When rhombohedral Ru4Bi3YO14 (R-3m) is calculated with r²SCAN, the total DOS at the Fermi energy calculated with SOC is 0.26 per eV per atom.

We ran r²SCAN on hexagonal PtZr6P2 (P-62m) and found that its total DOS at the Fermi energy calculated with SOC is 0.64 per eV per atom and its cohesive energy including spin-orbit coupling is 6.07 eV/atom.

When tetragonal Ir2RhTa3 (P4/mmm) is calculated with r²SCAN, the total DOS at the Fermi energy calculated with SOC is 0.71 per eV per atom and the cohesive energy including spin-orbit coupling is 7.37 eV/atom.

We ran r²SCAN on cubic NpKB12 (Fm-3m) and found that its total DOS at the Fermi energy calculated with SOC is 0.04 per eV per atom.

We ran r²SCAN on hexagonal Sn2In3CuCa3 (P-62m) and found that its total DOS at the Fermi energy calculated with SOC is 0.23 per eV per atom.

We ran r²SCAN on tetragonal Sn4RhNi (I4/mcm) and found that its total DOS at the Fermi energy calculated with SOC is 0.38 per eV per atom.

We ran r²SCAN on hexagonal Ir3NbCa2 (P63/mmc) and found that its total DOS at the Fermi energy calculated with SOC is 0.55 per eV per atom and its cohesive energy including spin-orbit coupling is 5.52 eV/atom.

We ran r²SCAN on trigonal InPt2S3 (P-3m1) and found that its total DOS at the Fermi energy calculated with SOC is 0.27 per eV per atom.

When monoclinic RuNiSb6 (C2/m) is calculated with r²SCAN, the total DOS at the Fermi energy calculated with SOC is 0.014 per eV per atom.

We ran r²SCAN on tetragonal Pt3PdCa2As4 (P-4m2) and found that its total DOS at the Fermi energy calculated with SOC is 0.51 per eV per atom.

When Ta4Nb3Sn (P4/mmm) is calculated with r²SCAN, the total DOS at the Fermi energy calculated with SOC is 0.97 per eV per atom.

We ran r²SCAN on orthorhombic Sn2Ag7Mg2Sb (Cmmm) and found that its total DOS at the Fermi energy calculated with SOC is 0.32 per eV per atom.

When orthorhombic Al3Au2NiZr2Sc (Amm2) is calculated with r²SCAN, the total DOS at the Fermi energy calculated with SOC is 0.51 per eV per atom.

When orthorhombic Ta2HfP (Cmcm) is calculated with r²SCAN, the total DOS at the Fermi energy calculated with SOC is 0.41 per eV per atom and the cohesive energy including spin-orbit coupling is 6.91 eV/atom.

When tetragonal YCa4Te5 (I4/mmm) is calculated with r²SCAN+rVV10, the total DOS at the Fermi energy calculated with SOC is 0.19 per eV per atom.

We ran r²SCAN on orthorhombic Co4TaB2 (Cmmm) and found that its total DOS at the Fermi energy calculated with SOC is 0.50 per eV per atom and its cohesive energy including spin-orbit coupling is 5.75 eV/atom.

We ran r²SCAN on Ba3Au4In7 (C2/m) and found that its total DOS at the Fermi energy calculated with SOC is 0.55 per eV per atom.

We ran r²SCAN+rVV10 on Pt2Bi3 (R-3c) and found that its total DOS at the Fermi energy calculated with SOC is 0.44 per eV per atom.

When Hf2SnSb3 (P-4m2) is calculated with r²SCAN, the total DOS at the Fermi energy calculated with SOC is 0.30 per eV per atom.

When triclinic GaIr2Ni6 (P-1) is calculated with r²SCAN, the total DOS at the Fermi energy calculated with SOC is 1.05 per eV per atom.

When ScRhIrSi2 (I-4m2) is calculated with r²SCAN, the total DOS at the Fermi energy calculated with SOC is 0.40 per eV per atom and the cohesive energy including spin-orbit coupling is 6.06 eV/atom.

We ran r²SCAN on monoclinic Zn2AuCu6 (C2/m) and found that its total DOS at the Fermi energy calculated with SOC is 0.27 per eV per atom.

When cubic MnHf (Fd-3m) is calculated with r²SCAN, the total DOS at the Fermi energy calculated with SOC is 0.71 per eV per atom and the cohesive energy including spin-orbit coupling is 4.76 eV/atom.

When tetragonal SnY2La (P4/mmm) is calculated with r²SCAN, the total DOS at the Fermi energy calculated with SOC is 0.95 per eV per atom.